{"formula": "Rb3Dy3HfS8", "sg": "R-3m", "xc": "r2SCAN+rVV10", "remark": "4f levels left out", "energy above the convex hull [meV atom⁻¹]": 3, "crystal density [g/cm3]": 4.71}
{"formula": "Cs3LiV2Cl9", "sg": "No. 12", "xc": "r2SCAN+U+rVV10", "energy above the convex hull [meV atom⁻¹]": 44, "crystal density [g/cm3]": 3.62}
{"formula": "K2YbCdAs2", "sg": "No. 115", "xc": "r2SCAN+rVV10", "energy above the convex hull [meV atom⁻¹]": 0.0, "E_coh per atom [eV atom⁻¹]": 2.78, "crystal density [g/cm3]": 4.94, "formation energy with SOC [eV atom⁻¹]": -0.854}
{"formula": "W2O3(PO4)2", "sg": "No. 58", "xc": "DFT (r2SCAN)", "energy above the convex hull [meV atom⁻¹]": 14, "E_coh per atom [eV atom⁻¹]": 5.90, "crystal density [g/cm3]": 5.30, "formation energy with SOC [eV atom⁻¹]": -2.289}
{"formula": "RbTl2InCl4", "sg": "P2/m", "xc": "r2SCAN+rVV10", "energy above the convex hull [meV atom⁻¹]": 71, "E_coh per atom [eV atom⁻¹]": 3.06, "crystal density [g/cm3]": 4.76, "formation energy with SOC [eV atom⁻¹]": -1.338}
{"formula": "Cs3AcPu2Se6", "sg": "No. 12", "xc": "r2SCAN+rVV10", "energy above the convex hull [meV atom⁻¹]": 9, "E_coh per atom [eV atom⁻¹]": 4.40, "crystal density [g/cm3]": 6.24, "formation energy with SOC [eV atom⁻¹]": -1.899}
{"formula": "RbLiCrO4", "sg": "No. 173", "xc": "DFT (r2SCAN)", "energy above the convex hull [meV atom⁻¹]": 0.0, "E_coh per atom [eV atom⁻¹]": 4.61, "crystal density [g/cm3]": 3.02}
{"formula": "Cs4V2Se7", "sg": "C2/m", "xc": "r2SCAN+rVV10", "energy above the convex hull [meV atom⁻¹]": 62, "E_coh per atom [eV atom⁻¹]": 3.61, "crystal density [g/cm3]": 4.14}